GGA-PBEsol run on Cd4ScAlO7 in P63/mmc finished: unit cell volume (Z = 2) = 358.3 Å³, volume per atom = 13.78 Å³